Calculated properties

DFT (r2SCAN) run on Chevrel-phase PuMo6Se8 finished: Pu 6d PDOS per atom integrated over occupied states = 1.9, Pu 5f PDOS per atom integrated over occupied states = 5.4, centre of gravity of the occupied Pu 5f states with respect to the Fermi energy = -1.10 eV, Mo 4d PDOS per atom integrated over occupied states = 5.2, centre of gravity of the occupied Mo 4d states with respect to the Fermi energy = -2.46 eV, Se 4p PDOS per atom integrated over occupied states = 4.4